1. vanadium(III) fluoride in R-3c: r2SCAN+rVV10 theoretical density 3.74 g/cc, formation energy ΔE_cp relative to the most competing phases -128 meV per atom, cohesive energy 5.20 eV/atom [experiment: density = 3.36 g/cm³ (rhombohedral), cohesive energy = 5.09 eV per atom (heats of formation)]
2. GdCuGa in Pnma: r2SCAN theoretical density 8.40 g/cc, formation energy ΔE_cp relative to the most competing phases -18 meV per atom, cohesive energy 4.10 eV/atom, N(E_F) 0.56 per eV per atom